Computed values

| compound | symmetry | functional | result |
|---|---|---|---|
| Al4Ni3Pd | P4/mmm | DFT (PBEsol) | unit cell volume (8 atoms) 99.04 Å³ |
| AuLiS2 | Pnnm | DFT-LDA | unit-cell volume (Z = 2) 144.0 Å³ |
| CsPTeO5 | P-1 | r2SCAN meta-GGA | unit cell volume 293.0 Å³; number of formula units Z 2 |
| FeLiAsO4 | Pc | r2SCAN+U | volume of the conventional unit cell (Z = 2) 183.0 Å³; volume per atom 13.07 Å³ |
| HfZn2Ge | P4/mmm | DFT-LDA | unit-cell volume (4 atoms) 61.06 Å³ |
| PtLa2Ge | Amm2 | PET-OMat-S (machine-learned potential) | volume of the unit cell (8 atoms) 212.9 Å³ |
| BiLiF6 | R-3 | DFT-LDA | unit cell volume (hexagonal axes, Z = 3) 288.7 Å³ |
| FrHS3 | P2_1 | r2SCAN+rVV10 | cell volume (Z = 2) 279.2 Å³ |
| Na2SiS3 | C2/m | r2SCAN meta-GGA | cell volume V (Z = 4) 537.8 Å³ |
| Pd5Ti6Ge | Cmmm | r2SCAN meta-GGA | volume of the conventional unit cell (Z = 2) 372.5 Å³ |
| zinc-blende GaAs | - | GFN1-xTB (tight binding) | unit cell volume 192.7 Å³; number of atoms in the cell 8 |
| ZrHf3C4 | Pm-3m | PET-OMAD-S (machine-learned potential) | unit cell volume 98.94 Å³; number of formula units Z 1 |